At the DFT (r2SCAN) level, Fe3Ni6Ir (space group P21/m) shows a density of states at the Fermi energy of 0.68 per eV per atom. At the DFT (r2SCAN) level, orthorhombic La12Ni5Al (space group #71) shows a density of states at the Fermi energy of 0.88 per eV per atom. At the DFT (r2SCAN) level, monoclinic Ti2Ta3W2 (space group #12) shows a density of states at the Fermi energy of 1.15 per eV per atom. At the DFT (r2SCAN) level, rhombohedral YPdGe2 (space group #166) shows a density of states at the Fermi energy of 0.29 per eV per atom. At the DFT (r2SCAN) level, hexagonal SmCo4B (space group #191) shows a density of states at the Fermi energy of 0.53 per eV per atom. At the DFT (r2SCAN) level, Y2RhIr (space group P4/mmm) shows a density of states at the Fermi energy of 0.30 per eV per atom. At the DFT (r2SCAN) level, ScZrPdAu (space group F-43m) shows a density of states at the Fermi energy of 0.88 per eV per atom. At the DFT (r2SCAN) level, Ta4RhC2 (space group Cmcm) shows a density of states at the Fermi energy of 0.46 per eV per atom. At the DFT (r2SCAN) level, triclinic Mo3Rh2Pt2 (space group #2) shows a density of states at the Fermi energy of 0.78 per eV per atom. According to DFT (r2SCAN), orthorhombic La4AuGe (space group #62) has a density of states at the Fermi energy of 0.68 per eV per atom. At the DFT (r2SCAN) level, hexagonal Y3Mg3CuZnGa (space group #174) shows a density of states at the Fermi energy of 0.67 per eV per atom. According to DFT (r2SCAN), rhombohedral Ra4LuIr3O12 (space group #166) has a density of states at the Fermi energy of 0.37 per eV per atom. According to DFT (r2SCAN), orthorhombic YNbNi (space group #59) has a density of states at the Fermi energy of 0.73 per eV per atom. According to DFT (r2SCAN), orthorhombic YTh2P3 (space group #71) has a density of states at the Fermi energy of 0.44 per eV per atom. According to DFT (r2SCAN), monoclinic Sr3Au2Ge2 (space group #12) has a density of states at the Fermi energy of 0.43 per eV per atom. At the DFT (r2SCAN) level, hexagonal ordered Mg7Sn0.5Si0.5 (space group #187) shows a density of states at the Fermi energy of 0.41 per eV per atom. According to DFT (r2SCAN), YMnCoP2 (space group I-4m2) has a density of states at the Fermi energy of 0.36 per eV per atom. According to DFT (r2SCAN), MnCoPtGa (space group F-43m) has a density of states at the Fermi energy of 0.25 per eV per atom. According to DFT (r2SCAN), monoclinic Sr2Pd6AuGe (space group #12) has a density of states at the Fermi energy of 0.35 per eV per atom. According to r²SCAN+rVV10, monoclinic Ag3RuI2Cl6 (space group #12) has a density of states at the Fermi energy of 0.40 per eV per atom. According to DFT (r2SCAN), orthorhombic La2Rh3Ge5 (space group #72) has a density of states at the Fermi energy of 0.46 per eV per atom. According to r²SCAN+rVV10, Ba2Pd2Bi (space group C2/c) has a density of states at the Fermi energy of 0.58 per eV per atom. According to DFT (r2SCAN), tetragonal Ca2RhPd (space group #123) has a density of states at the Fermi energy of 0.33 per eV per atom. According to r²SCAN+rVV10, monoclinic CsAgPuSeS2 (space group #11) has a density of states at the Fermi energy of 0.27 per eV per atom. According to DFT (r2SCAN), monoclinic Sr8Ca2La (space group #12) has a density of states at the Fermi energy of 0.95 per eV per atom. According to DFT (r2SCAN), tetragonal Pt2AgAu (space group #99) has a density of states at the Fermi energy of 0.78 per eV per atom. According to DFT (r2SCAN), tetragonal Ca4AgGa (space group #123) has a density of states at the Fermi energy of 0.83 per eV per atom. According to DFT (r2SCAN), monoclinic Ta3Nb2W (space group #11) has a density of states at the Fermi energy of 1.12 per eV per atom. According to DFT (r2SCAN), rhombohedral In6Ga8Sn (space group #148) has a density of states at the Fermi energy of 0.40 per eV per atom. At the DFT (r2SCAN) level, tetragonal LaNiCuGe2 (space group #129) shows a density of states at the Fermi energy of 0.40 per eV per atom. At the DFT (r2SCAN) level, Sr2ZnSi2 (space group C2/m) shows a density of states at the Fermi energy of 0.29 per eV per atom. According to DFT (r2SCAN), orthorhombic YSc2Rh (space group #62) has a density of states at the Fermi energy of 0.93 per eV per atom.